First-principles data

Task: estimate the r2SCAN meta-GGA result for KCr<sub>2</sub>F<sub>6</sub> (P4/mmm).
Answer: max. atomic moment 2.81 Bohr magnetons, magnetisation μ<sub>0M</sub> 0.65 T, magnitude of the spin polarization at the Fermi level 100 % and magnetic energy difference ΔE = E<sub>other</sub> − E<sub>FM</sub> (lowest-energy other order) 13.2 meV per magnetic atom

Q: What does DFT (PBE) give for MnFeVTe3 (R3m)?
A: The max. atomic moment is 4.07 Bohr magnetons, the magnetisation μ<sub>0M</sub> is 0.00 T, the magnitude of the spin polarization at the Fermi level is 0.0 % and the magnetic energy difference ΔE = E<sub>other</sub> − E<sub>FM</sub> (lowest-energy other order) is -71 meV per magnetic atom.